Calculated properties

Task: estimate the r²SCAN+rVV10 result for BaNpS$_3$ (Pnma).
Answer: absolute difference between majority- and minority-spin VBM energies 0.83 eV and spin splitting between the conduction band edges 0.96 eV

Task: estimate the r²SCAN+rVV10 result for NaInPaCl$_6$ (P$\bar{3}$1c).
Answer: absolute difference between majority- and minority-spin VBM energies 1.33 eV and spin splitting between the conduction band edges 0.35 eV

Q: What does r²SCAN+U give for BaTi$_{10}$O$_{20}$ (P$\bar{1}$)?
A: The absolute difference between majority- and minority-spin VBM energies is 2.76 eV and the spin splitting between the conduction band edges is 0.04 eV.

Q: What does r²SCAN+U give for Cu3Co3Te2O16 (P1)?
A: The absolute difference between majority- and minority-spin VBM energies is 0.02 eV and the spin splitting between the conduction band edges is 0.03 eV.

Task: estimate the r²SCAN+rVV10 result for CsCeSnSe$_3$ (P2$_1$/m).
Answer: absolute difference between majority- and minority-spin VBM energies 0.85 eV and spin splitting between the conduction band edges 0.03 eV

Q: What does r²SCAN give for K2MnCr2S6 (C2/m)?
A: The absolute difference between majority- and minority-spin VBM energies is 0.11 eV and the spin splitting between the conduction band edges is 0.43 eV.

Task: estimate the r²SCAN+rVV10 result for CsHgPuS$_3$ (Cmcm).
Answer: absolute difference between majority- and minority-spin VBM energies 1.64 eV and spin splitting between the conduction band edges 0.29 eV

Task: estimate the r²SCAN result for AgCrSe2 (R3m).
Answer: absolute difference between majority- and minority-spin VBM energies 0.11 eV and spin splitting between the conduction band edges 1.02 eV

Task: estimate the r²SCAN+U result for Bi4CoFe3O12 (P1).
Answer: absolute difference between majority- and minority-spin VBM energies 0.07 eV and spin splitting between the conduction band edges 0.93 eV

Task: estimate the r²SCAN+U result for Ca$_3$Fe$_4$Mo$_6$O$_{24}$ (P$\bar{1}$).
Answer: absolute difference between majority- and minority-spin VBM energies 1.44 eV and spin splitting between the conduction band edges 0.01 eV

Q: What does r²SCAN give for GdLuS$_3$ (Cmcm)?
A: The absolute difference between majority- and minority-spin VBM energies is 0.02 eV and the spin splitting between the conduction band edges is 0.18 eV.

Q: What does r²SCAN give for Ba$_2$EuCmO$_6$ (Fm$\bar{3}$m)?
A: The absolute difference between majority- and minority-spin VBM energies is 1.16 eV and the spin splitting between the conduction band edges is 2.46 eV.

Task: estimate the r²SCAN result for LiGaCr$_4$Se$_8$ (F$\bar{4}$3m).
Answer: absolute difference between majority- and minority-spin VBM energies 0.11 eV and spin splitting between the conduction band edges 0.55 eV

Q: What does r²SCAN+U give for BaMo$_2$(P$_2$O$_7$)$_2$ (C2/c)?
A: The absolute difference between majority- and minority-spin VBM energies is 0.33 eV and the spin splitting between the conduction band edges is 0.02 eV.

Task: estimate the r²SCAN+U result for TaVF$_6$ (R$\bar{3}$m).
Answer: absolute difference between majority- and minority-spin VBM energies 1.04 eV and spin splitting between the conduction band edges 0.50 eV

Task: estimate the r²SCAN+U result for CuMoF$_6$ (P$\bar{1}$).
Answer: absolute difference between majority- and minority-spin VBM energies 1.04 eV and spin splitting between the conduction band edges 1.86 eV

Task: estimate the r²SCAN+U+rVV10 result for Fe2HCl6 (P-1).
Answer: absolute difference between majority- and minority-spin VBM energies 0.38 eV and spin splitting between the conduction band edges 1.58 eV

Q: What does r²SCAN+U+rVV10 give for Tl2GaTiCl6 (P-1)?
A: The absolute difference between majority- and minority-spin VBM energies is 0.63 eV and the spin splitting between the conduction band edges is 0.64 eV.

Task: estimate the r²SCAN+U result for ZnPaMo$_2$O$_8$ (I$\bar{4}$).
Answer: absolute difference between majority- and minority-spin VBM energies 1.70 eV and spin splitting between the conduction band edges 0.63 eV

Task: estimate the r²SCAN+rVV10 result for Zr3TeI7 (P3m1).
Answer: absolute difference between majority- and minority-spin VBM energies 1.13 eV and spin splitting between the conduction band edges 0.38 eV

Q: What does r²SCAN+rVV10 give for RbAuUSe$_3$ (Cmcm)?
A: The absolute difference between majority- and minority-spin VBM energies is 0.46 eV and the spin splitting between the conduction band edges is 0.95 eV.

Q: What does r²SCAN+U give for Cs$_2$U$_3$MoO$_{12}$ (R$\bar{3}$m)?
A: The absolute difference between majority- and minority-spin VBM energies is 1.51 eV and the spin splitting between the conduction band edges is 0.12 eV.

Task: estimate the r²SCAN+U result for Mg(VO)$_4$(PO$_4$)$_4$ (P1).
Answer: absolute difference between majority- and minority-spin VBM energies 1.46 eV and spin splitting between the conduction band edges 0.02 eV

Task: estimate the r²SCAN+U result for usovite-type Ba$_2$CaCoFe$_2$F$_{14}$.
Answer: absolute difference between majority- and minority-spin VBM energies 0.78 eV and spin splitting between the conduction band edges 1.82 eV